First-principles data

Sr2GaSbO6 (I4/m)
functional: r2SCAN
total spin moment: 0.00 μB/formula unit

Hf-Mn-Ni compound HfMn2Ni9 (P4/mmm)
functional: r²SCAN+rVV10
total spin moment: 11.29 μB/formula unit